monoclinic ammonium squarate ((NH4)2C4O4) [P21/c] / r2SCAN+rVV10 shifted to the HSE06 gap / direct absorption onset at α = 1 μm⁻¹: 4.43 eV / theoretical blueshift of the absorption onset from the bandgap: 0.24 eV / direct absorption onset at α = 10 μm⁻¹: 4.64 eV / direct-transition absorption coefficient α(589 nm): 0.00 per μm / η_max of an ideal 0.5 μm thick solar cell (direct transitions only): 0.0 %